Calculated properties

Task: estimate the r2SCAN result for cubic Tl3Tm (space group #221).
Answer: DOS at the Fermi level (SOC included) 0.53 per eV per atom

Q: What does r2SCAN give for monoclinic IrAg2Ca2O6 (space group #12)?
A: The formation energy from the elements is -1.5 eV per atom.

Task: estimate the PBEsol result for Sn3S2Se4 (space group P3m1).
Answer: calculated energy gap 0.4 eV

Task: estimate the HSE06 result for sulfur replacing oxygen (site 4 of 4) in orthorhombic GaInCu2O4 (space group #44) (site fraction 1/16) (remark: doubtful: it includes the strain energy of another functional's geometry).
Answer: ΔE_sub 2.7 eV

Q: What does r2SCAN give for monoclinic YPb2SbO6 (space group #12)?
A: The C44 is 40.8 GPa, the C55 is 69.7 GPa, the C66 is 45.1 GPa, the C15 is 13.6 GPa, the C25 is -21.9 GPa and the C35 is 2.5 GPa.

Task: estimate the r2SCAN+rVV10 result for rhombohedral Rb5Fr3H8 (space group #166).
Answer: dNN(Rb–H) 2.98 Å and dNN(Fr–H) 3.16 Å

Task: estimate the r2SCAN result for a (11-1)-oriented monoclinic RuSnS surface (space group #14) (S-terminated, with Sn beneath).
Answer: specific surface energy 0.8 J/m²

Task: estimate the PBEsol result for monoclinic Au2Mg2Cs2SeS3 (space group #8).
Answer: mean clamped-ion dielectric constant 5.097 and zero-frequency electronic refractive index (directional average) 2.258

Q: What does r2SCAN give for monoclinic BeYSiN3 (space group #9)?
A: The mean atomic volume is 11 Å3/atom.

Task: estimate the r2SCAN+U result for tetragonal CuSr2AtO6 (space group #87).
Answer: Sr-4d N(EF) per eV per Sr atom 0.001, Cu-3d N(EF) per eV per Cu atom 0.018, At-6p N(EF) per eV per At atom 0.002 and O-2p N(EF) per eV per O atom 0.034

Task: estimate the vdW-DF-cx result for a neutral phosphorus antisite on the ruthenium site in monoclinic RuCoP2 (space group #11) (32-atom supercell, referenced to the pure elements) (remark: doubtful: it includes the strain energy of another functional's geometry).
Answer: E_f 2.4 eV

Task: estimate the r2SCAN result for Rb2Cd(CO3)2 (space group R-3m).
Answer: formation energy from the elements -1.7 eV per atom

Task: estimate the r2SCAN result for a (100)-oriented tetragonal Sn10Ir4La5 surface (space group #127) (terminated by a half layer of Sn, with Sn and La beneath).
Answer: work function φ 3.6 eV

Q: What does r2SCAN with HSE06 band edges give for a palladium substitutional in Si (silicon) (remark: further charges may be stable)?
A: The unpaired electron count at charge 0 is 0.00 and the unpaired electron count at charge -1 is 1.

Task: estimate the r2SCAN result for tetragonal AlInAu2Pd2Ti2 (space group #115).
Answer: interband contribution to ε2 at 0.5 eV 42, interband contribution to ε2 at 0.75 eV 39, interband contribution to ε2 at 1 eV 35, interband contribution to ε2 at 1.25 eV 24, interband contribution to ε2 at 1.5 eV 17 and interband contribution to ε2 at 2 eV 12

Q: What does r2SCAN give for Y4MgZnAl2 (space group R-3m)?
A: The dNN(Y–Zn) is 3.02 Å, the dNN(Y–Al) is 3.07 Å and the dNN(Y–Mg) is 3.19 Å.